DFT results

compound, space group, functional, remark, result
silver chromium thiophosphate, "P2/c, monoclinic", MS0, not the ground state, net moment per formula unit 3.00 μB
Ti2Hf3Ge3, "P63/mcm, hexagonal", DFT-PBEsol, -, magnetic moment per formula unit 0.00 μB
Pb2TiTcO6, Imm2, DFT-r2SCAN, -, M_tot per f.u. 2.04 Bohr magnetons
Ca2LuRuO6, C2/m, DFT-PBEsol, other calculations of this phase find no net moment, net moment 2.98 μB/formula unit
rubidium iodate, "R3m, rhombohedral", r2SCAN+rVV10, -, total spin moment 0.00 μB per formula unit
CdCo2NbP3, "Pm, monoclinic", r2SCAN+rVV10, the magnetic order is undecided, total spin moment per formula unit 0.33 μB
AgNiRhIr, "Cmm2, orthorhombic", DFT-HSE06, another spin order may be lower, magnetic moment 2.42 μB per formula unit
Cu3BaO4, "Cmmm, orthorhombic", OFR2, doubtful; other calculations of this phase find no net moment, net magnetic moment 0.94 μB/formula unit
Zr6CCl12, R-3, r2SCAN+rVV10, -, magnetic moment 0.00 μB/formula unit
CeCrOS2, C2/m, DFT-r2SCAN, -, net magnetic moment 4.0 μB/formula unit
L12-ordered PtFe3, -, N12, -, M_tot per f.u. 8.31 Bohr magnetons
Hg23Se3, "P3m1, trigonal", r2SCAN+rVV10, -, total spin moment per formula unit 0.00 μB